Calculated properties

antiperovskite Er3AlC by r²SCAN => solar-weighted absorptance of an optically thick sample 54 %, VLT (10 nm film) 25 %, ⟨ε2^inter⟩ (800–2500 nm) 18